At the HSE06 with spin-orbit coupling where it matters, at 300 K level, ZnSnO2 [Pnnm] (carriers: electrons) shows a HSE06 electron DOS mass of 0.60 m0. At the HSE06 with spin-orbit coupling where it matters, at 300 K level, PtGeIrAsS2 [Pc] (carriers: electrons) shows a HSE06 electron DOS mass of 0.80 m0.